First-principles data

## ScIrAl (space group P-62m)
r2SCAN results
bulk modulus K: 147 GPa

## SrRh<sub>2</sub> (space group Fd-3m, no. 227)
PBEsol results
bulk modulus K: 125 GPa

## Li<sub>2</sub>RhAl (space group F-43m, no. 216)
PET-MAD-S 1.6 (machine-learned potential) results
bulk modulus K: 83 GPa

## Tl<sub>5</sub>YS<sub>4</sub> (space group R3m, no. 160)
r2SCAN+rVV10 results
bulk modulus K: 27 GPa